First-principles data

Task: estimate the DFT-r2SCAN result for ZrCu2 in I4/mmm, #139.
Answer: plasma energy 2.69 eV, root-mean-square Fermi velocity 3.38 ×10⁵ m/s, ρ_0 × λ 25.9 ×10⁻¹⁶ Ω m², lowest plasma frequency ω_p 1.80 eV, largest intraband plasma frequency 3.04 eV and ρλ product along the best axis 19.8 ×10⁻¹⁶ Ω m²

Task: estimate the DFT-r2SCAN result for AgAu5Si in P4/mmm, #123.
Answer: bare Drude plasma energy 7.28 eV, unscreened plasma energy (minimum over polarisation directions) 7.21 eV, −Re(ε)/Im(ε) at a wavelength of 633 nm 1.5, solar absorptance of an opaque sample 24 %, visible light transmittance of a 10 nm film 35 % and spectral width of the hyperbolic regime 0.00 eV

Task: estimate the DFT-r2SCAN result for Co4AuSe8 in F-43m.
Answer: bulk modulus B 73 GPa

Q: What does r2SCAN+U+rVV10 give for Cu2RhBr6 in C2/m?
A: The plasma energy is 1.24 eV, the root-mean-square Fermi velocity is 1.59 ×10⁵ m/s, the ρ_0 × λ is 57.6 ×10⁻¹⁶ Ω m², the lowest plasma frequency ω_p is 0.35 eV, the largest intraband plasma frequency is 1.99 eV and the ρλ product along the best axis is 23.7 ×10⁻¹⁶ Ω m².

Task: estimate the DFT-r2SCAN result for amorphous S32Ge30Te20Se18 (remark: a learned potential made the glass).
Answer: ε_s 10.5

Q: What does DD-r2SCANH give for Ni4SnSiO8 in F-43m, #216 (at 2 gigapascals)?
A: The largest on-site spin moment is 1.711 Bohr magnetons.

Q: What does DFT-r2SCAN give for Bi2InS4I in C2/m (+1.5% biaxial strain in the (001) plane)?
A: The lattice parameter a is 12.91 Å, the unit-cell parameter b is 4.013 Å, the cell length c is 9.842 Å, the calculated density is 5.785 g cm⁻³, the nearest-neighbor distance averaged over all atoms is 2.724 Å and the minimum distance from I to its nearest neighbors is 3.450 Å.

Q: What does r2SCAN with HSE06 band edges give for Sm on Cd's site in CdGa4As4Se in R3m (in the growth that favours it most)?
A: The defect formation energy at mid-gap is 1.44 eV.